Simulation summary

ZrMn2O4 (P4122, no. 91) (double counting: following, bands: pbesol, kelvin: 600) was studied in PBEsol+DMFT at 600 K, where its magnetic-ion character at the poorer band edge in DMFT, set to 0 if gapless or if a wide band determines the gap equals 6 % and its site-averaged persistent magnetic moment μ_Mn in DMFT equals 4.83 μ_B.